r2SCAN meta-GGA predicts that KYBeF6 (space group No. 11) has a bulk modulus K of 53 GPa. r2SCAN+DMFT at 600 K with a fixed double counting, paramagnetic predicts that Ni2Pd3 (space group P4/nmm) has a paramagnetic DMFT band gap of 0.0 eV, a largest equal-time local moment ⟨m_z²⟩^(1/2) from dynamical mean-field theory (DMFT) of 1.06 μ_B and a largest long-lived local moment along one axis in paramagnetic DMFT of 0.63 μ_B. r2SCAN meta-GGA gives Hf6MnGe2 (space group No. 189) a magnitude of the Ge quadrupole coupling constant of 12.7 MHz and a frequency of the uppermost Ge NQR line of 2.12 MHz. r2SCAN meta-GGA predicts that Ag2ZnGeTe4 (space group I-4) has an enthalpy of formation of -0.2 eV/atom. r2SCAN meta-GGA gives Sr3PdP4 (space group No. 71) a plasma energy of 1.54 eV, an rms Fermi velocity ⟨v_F²⟩^(1/2) of 3.52 ×10⁵ m/s, a product of electrical resistivity ρ and carrier mean free path λ of 79.5 ×10⁻¹⁶ Ω m², a minimum plasma energy ħω_p of 0.80 eV, a maximum plasma energy ħω_p of 2.17 eV and a resistivity–mean free path product along the best axis of 46.0 ×10⁻¹⁶ Ω m². r2SCAN meta-GGA gives Cd5OTe4 (space group No. 119) (under an applied pressure of 0.5 GPa) a volumetric strain of -1.021 %. r2SCAN+U gives Tl2Ni3F8 (space group No. 12) an E_VBM − E_VBM(opposite spin) of 0.09 eV and an opposite-spin conduction band edge above the CBM of 0.27 eV. r2SCAN+rVV10 predicts that TiRuTeO7 (space group No. 14) has a maximum local magnetic moment of 0.89 μ_B, a magnetic polarization J of 0.00 T and a ferromagnetic stabilization energy relative to the lowest competing magnetic order of -176 meV per magnetic atom.